Rb4La3UTe8 in R-3m, no. 166 by r2SCAN+rVV10 shifted to the HSE06 gap -> refractive index at long wavelengths 2.36, electronic permittivity 5.59, refractive index at 589 nm 2.39, birefringence at long wavelengths 0.166, birefringence at 589 nm 0.085, onset of direct absorption at 1 per μm 1.46 eV
Ta14NbV in Cmmm by r²SCAN -> sizes of spin moments (with spin-orbit coupling, V) 1.55 μB
Gd2S3-type scandium oxide by r²SCAN -> rms displacement along one axis at 0 K (Sc) 0.041 Å, rms displacement along one axis at 0 K (O) 0.054 Å
rubidium dysprosium sulfate in Pnna, no. 52, T = 300 K by r²SCAN -> lattice thermal conductivity within one 100 nm grain (a) 1.7 W/(m K), lattice thermal conductivity within one 100 nm grain (b) 0.55 W/(m K), lattice thermal conductivity within one 100 nm grain (c) 2.2 W/(m K)
P-3m1 CaMg2As2(10-11) on I-42d CuGaSe2(101) by r2SCAN+rVV10 with HSE06 band edges -> valence offset (film less substrate) 0.715 eV, conduction offset (film less substrate) 1.19 eV
Hg2TlF in Pmmn, no. 59 by r2SCAN+rVV10 shifted to the HSE06 gap -> refractive index at 589 nm (along a) 3.31, refractive index at 589 nm (along b) 4.44, refractive index at 589 nm (along c) 4.76
MgBeS2 in I-42d, Li on Mg's site, in the growth that favours it most by r2SCAN with HSE06 band edges -> formation energy with Fermi level at valence band top (charge +1) 0.61 eV, formation energy with Fermi level at valence band top (charge 0) 0.95 eV, formation energy with Fermi level at valence band top (charge -1) 1.95 eV
WSe2/WSi2N4 bilayer by r2SCAN+rVV10 with HSE06 band edges (remark: this method failed a lab check: barrier for holes) -> hole barrier from the lower sheet into the upper -0.482 eV